First-principles data

Compound & Space group & Theory & Remark & Result \\
\hline
C₉H₁₀N₄O₂ & P1̄ & r2SCAN+rVV10 shifted to the HSE06 gap & - & theoretical energy difference ΔE (absorption onset minus band gap) 0.03 eV; E_onset (direct absorption, α = 10/μm) 3.14 eV; α_dir(589 nm) 0.00 per μm; theoretical maximum power conversion efficiency of a 0.5 μm thick solar cell from direct absorption 3.7 % \\
HoKS₂ & R3̄m & HSE06 hybrid DFT & 4f levels left out & theoretical minimum direct band gap 4.02 eV \\